DFT results

r²SCAN with HSE06 band edges predicts that V_La in lanthanum aluminate (Cmcm) (site 4a at 0 0 0, in the growth that favours it most) has a formation energy (EF = Eg/2) of 2.95 eV.
DFT (PBEsol) predicts that Cr2TaHfC4 (P2/m) (remark: not the ground state) has a density of states within about 0.2 eV of the Fermi energy of 0.679 states/eV per atom, a spin polarisation of the electronic states near the Fermi level of 47.43 %, a G_VRH of 170.6 GPa, a polycrystalline Young's modulus (Hill) of 421.0 GPa, a largest on-site spin moment of 1.522 μB and a ν_VRH of 0.234.
r2SCAN meta-GGA predicts that the (100) surface of Ta2SnSe4 (Imm2) (8.5 Å film) has an electron work function of 4.32 eV.
r²SCAN with HSE06 band edges predicts that V_As in NbO(AsO4) (P4/n) (remark: further charges may be stable) has a number of unpaired electrons in the -5 charge state of 0.00.
r²SCAN+rVV10 gives TiN(001) on LaPO4(001) (monazite structure) an interfacial distance of 1.93 Å.
r²SCAN+rVV10 with HSE06 band edges predicts that Sb_Ga in GaAlSb2 (I-42d) has a no-phonon line energy for hole trapping by the defect in charge state 0 of 0.72 eV, an E_rel (h⁺ capture at q = 0) of 0.09 eV, an emission peak energy for radiative hole capture in charge state 0 of 0.63 eV and a full width at half maximum of the emission band at room temperature for hole capture at charge 0 of 0.16 eV.
r²SCAN+rVV10 predicts that Cu2HgBeO5 (Cmcm) has a magnetization M of 0.00 μB per atom.
r2SCAN meta-GGA predicts that Sc2PtGa (P4/mmm) has a formation enthalpy of -1.01 eV per atom.
r2SCAN meta-GGA gives bixbyite In2O3 (Ia-3) an average QTAIM charge of In of 1.95 e and an average QTAIM charge of O of -1.30 e.
r2SCAN meta-GGA gives U4P3Se (Pmmm) a magnetization M of 0.00 μB per atom.
PET-MAD-S 1.6+D3(BJ) (machine-learned potential) predicts that Cs3RbCd2Sn2Te8 (P222) has a polycrystalline transverse sound velocity of 1.457 km/s and a Debye temperature (elastic) of 143.2 K.
r2SCAN meta-GGA predicts that Mg4TiNb3N8 (R-3m) has a volume-normalized absorption cross section of a small nanosphere in water (400–700 nm) of 8.5 μm²/μm³ and a volume-normalized absorption cross section of a small nanosphere in water (700–1350 nm) of 18 μm²/μm³.
r2SCAN meta-GGA gives NdTl3 (Pm-3m) a N_5d(EF) of Nd in states/(eV·Nd atom) of 0.68, a N_6s(EF) of Tl in states/(eV·Tl atom) of 0.068 and a N_6p(EF) of Tl in states/(eV·Tl atom) of 0.31.
r2SCAN meta-GGA gives Zn2SnGeAs4 (I-4) (at 600 K) an ω at 50% κph accumulation (100 nm grains) of 57 cm⁻¹ and an ω at 90% κph accumulation (100 nm grains) of 126 cm⁻¹.
r²SCAN+U predicts that CsBe2VF8 (R-3) has an effective valence band density of states (300 K) of 2e+21 cm^-3, an energy offset ΔE to the next same-spin valence band of 0.00 eV and a separation of the valence-band edges of the two spin channels of 2.37 eV.
r2SCAN meta-GGA predicts that a strontium thioaluminate(001) slab (Fddd) has a surface energy γ of 0.52 J/m2.